Calculated properties

Calculations on Rb$_2$KCuO$_2$ [Pnnm] with DFT (r2SCAN) yield a m$_e$* of 0.78 mₑ.